{"compound": "ZrVCr", "space_group": "Imma", "method": "r²SCAN", "ΔE_f [eV atom⁻¹]": 0.07}
{"compound": "K2TiS3", "space_group": "C2/c", "method": "r2SCAN+rVV10", "∂E_g/∂p [meV/GPa]": -55.3, "calculated derivative of the band gap with respect to ln V [eV]": 1.63, "calculated volume deformation potential of the minimum direct band gap [eV]": 1.63, "bulk modulus B [GPa]": 29.4}
{"compound": "MgAgCl3", "space_group": "R-3", "system": "(0001) plane strained biaxially by +4.5%, remaining dimensions unchanged", "method": "PET-OMAD-S+D3(BJ) (machine-learned potential)", "ΔE vs. the undeformed cell [meV/atom]": 19.64, "average in-plane normal stress (+ tensile, − compressive) [GPa]": 3.435}
{"compound": "BeCd3SeTe3", "space_group": "P3m1", "method": "r²SCAN", "softest optical mode frequency at q = 0 (negative if unstable) [cm⁻¹]": 23.89, "κ_l,avg (300 K) [W/m-K]": 3.623, "phonon thermal conductivity κ_ph in the plane normal to c at room temperature [W/m-K]": 3.816, "c-axis component of the lattice thermal conductivity tensor at room temperature [W/m-K]": 3.235, "isotopically pure lattice thermal conductivity κ_pure at room temperature, averaged over x, y and z [W/m-K]": 3.684}